Computed values

SrPtSbAs (Pm) | PET-OMAD-S (machine-learned potential) | cell volume (Z = 2) 191.4 Å³ | volume per atom 23.92 Å³
TaPt6Cu5 (Cmmm) | r2SCAN | volume of the unit cell (24 atoms) 334.8 Å³